First-principles data

We ran r2SCAN+rVV10 on TlSn$_2$PTe$_2$ (P-3m1) and found that its unit cell volume is 170.9 Å³, its number of formula units Z is 1 and its volume per atom is 28.48 Å³.
When In$_3$GaP$_4$ (Pmn2$_1$) is calculated with r²SCAN, the volume of the unit cell is 388.2 Å³ and the number of formula units Z is 2.
When CoSb$_2$O$_6$ (cobalt(II) antimonate) (P-31m) is calculated with r2SCAN+U, the volume of the unit cell (9 atoms) is 104.7 Å³.
When clinopyroxene CaZnGe2O6 (C2/c) is calculated with r²SCAN, the cell volume is 477.6 Å³ and the number of atoms in the cell is 40.